1. Li4MnV3(PO4)4 (space group Pm, #6): r2SCAN+U main component V_zz of the EFG tensor at Mn 3.39 ×10²¹ V/m², Mn quadrupolar asymmetry parameter η_Q 0.24, absolute value of eQV_zz/h at the manganese nucleus 27.0 MHz, highest Mn NQR frequency 8.02 MHz
2. Sr4Au2Zn (space group R-3m, #166): DFT-r2SCAN density of states at the Fermi level with spin-orbit coupling 0.83 per eV per atom